{"formula": "MgPd3Au2", "sg": "P-3m1", "xc": "PET-OMat-S (machine-learned potential)", "volume of the conventional unit cell (6 atoms) [Å³]": 98.67, "volume per atom [Å³]": 16.45}